At the HSEsol level, CaIn$_4$I$_6$ (P4/mnc, no. 128) shows a calculated direct band gap of 1.81 eV, a mass density of 5.21 g/cm^3 and an energy relative to the most stable decomposition products of 23 meV/atom. According to r²SCAN+rVV10, Pb$_5$S$_2$I$_6$ (C2/m, no. 12) has a principal component of the electric field gradient at the sulfur site of 2.12 ×10²¹ V/m², an EFG asymmetry parameter η at the S site of 0.88, an absolute value of the nuclear quadrupole coupling constant of sulfur of 3.56 MHz and a highest NQR transition frequency for S of 2.00 MHz. According to HSEsol, Sr2CdO2I2 (C2/m) has a calculated direct band gap of 4.30 eV, a mass density of 5.41 g/cm^3 and an energy relative to the most stable decomposition products of -45 meV/atom. According to r2SCAN meta-GGA, CsLaIr$_4$Ge$_2$Si$_2$ (P4/mmm, no. 123) has a shear modulus μ of 49 GPa and an elastic modulus of 121 GPa. According to r²SCAN+rVV10, C16H14Cl2N4OZn (P-1) has a m$_h$* along a of 8.5 m0. At the r2SCAN meta-GGA level, MgCuSn (F-43m) shows a C$_{11}$ of 124 GPa, a C$_{12}$ of 48.1 GPa and a C$_{44}$ of 40.3 GPa. According to DFT (PBEsol), B2 GdAl (Pm$\bar{3}$m, no. 221) has a volume of 23 Å³/atom. According to r2SCAN meta-GGA, Zr$_3$Ir$_2$Pd (Cmmm, no. 65) has an unscreened Drude plasma energy of 4.82 eV, a lowest principal unscreened plasma frequency of 4.09 eV, an energy of the lowest plasmon mode of 11.67 eV, a −Re(ε)/Im(ε) at a wavelength of 633 nm of 0.44, a solar absorptance α$_s$ (opaque) of 39 % and a visible light transmission (VLT) through a 10 nm film of 35 %.